NbS₂ (niobium disulfide), sheet, +1% in-plane uniaxial strain perpendicular to the shortest lattice vector by r2SCAN => lowest optical phonon at the zone centre (negative if imaginary) 195.3 cm⁻¹
Pt₂SnSb₃ in Pm by r2SCAN => interband ε2 (0.5 eV) 39, interband ε2 (0.75 eV) 17, interband ε2 (1 eV) 16, interband ε2 (1.25 eV) 17, interband ε2 (1.5 eV) 18, interband ε2 (2 eV) 23
HoRuB₄ in Pbam, 99Ru Mössbauer spectrum by r2SCAN => isomer shift against Ru metal (Ru) -0.23 mm/s, quadrupole coupling (Ru) 0.40 mm/s, field gradient Vzz (Ru) 5.22 ×10²¹ V/m², field gradient's asymmetry (Ru) 0.47
CsCrTeO₆ in P312 by r2SCAN => hole mass (in the ab plane) 7.0 m_e
LaYGa₂Al₂ in P3̄m1 by PBEsol => density of states within about 0.4 eV of the Fermi level 0.629 states/eV per atom
Pd(IO3)2 in Pbca by HSE06 => computed least direct gap 3.21 eV
a-Y₁₉.₇La₁₅.₄Nb₃.₅O₆₁.₄ by r2SCAN with HSE06's shift (remark: a learned potential made the glass) => computed Tauc gap 4.717 eV, refractive index at 633 nm 2.055
Sc₃ZnAl₂ in P4/mmm, biaxial ε_∥ = -3%, (110) plane by MACE-MPA-0 (machine-learned potential) => volume 18.3 Å³/atom
TaMo₂N₃ in Amm2 by vdW-DF2 => density of states within about 0.2 eV of the Fermi level 0.604 states/eV per atom
Pb₃MgSe₂S₂ in I4/mmm by r2SCAN+rVV10 => bulk modulus 59 GPa
Ti₄Al₃ in P6/mmm by r2SCAN => formation energy -0.41 eV/atom
K₂LiGaF₆ in Fm3̄m, Ga vacancy by r2SCAN with HSE06 band edges => transition level above valence band (-2/-3) 5.17 eV, transition level below conduction band (-2/-3) 3.86 eV
CaCu₂SiO₄ in I4̄2m by PBEsol => lowest optical phonon at the zone centre (negative if imaginary) -46.25 cm⁻¹
(0001) Gd₂SiI₂ surface in P3̄m1 by r2SCAN => surface energy 0.02 J/m2
La₅In₂Bi in I4/mcm by r2SCAN => formation energy -0.68 eV/atom
BaSi₇N₁₀ in Pc by r2SCAN with HSE06 band edges (remark: only lower bounds) => p type limit above valence band 0.22 eV, n type limit below conduction band 0.60 eV